DFT results

compound & symmetry & theory & result \\
\hline
Hf2TiSe6 & C2/m & r²SCAN+rVV10 & hole effective mass along a direction 18° from [10−1] 3.5 m_e; hole effective mass perpendicular to that direction 0.20 m_e \\
Na4ThSe4 & C2/m & r²SCAN+rVV10 & hole mass along the b-axis 0.63 m_e; m* of holes at 13° from the normal to (001) 3.0 m_e; hole effective mass at 13 degrees from the crystallographic a direction 8.8 m_e \\
Ca6N3I2Cl & P-3m1 & r2SCAN meta-GGA & valence-band hole effective mass within the ab plane 2.6 m_e; effective mass of holes in the c direction 21 m_e \\
Na5P3O10 & C2/c & r2SCAN meta-GGA & a-axis hole mass mh,a 11 m_e; hole mass along the b-axis 25 m_e \\
Cs2Sr2AsP & P4mm & r²SCAN+rVV10 & valence-band hole effective mass within the ab plane 2.2 m_e; effective mass of holes in the c direction 0.60 m_e \\
Tl3CuMn2Cl9 & C2/m & r²SCAN+U & hole effective mass along a direction 6° from [10−1] 0.75 m_e; hole effective mass along a direction 15° from [101] 2.2 m_e; hole mass along the b-axis 4.8 m_e \\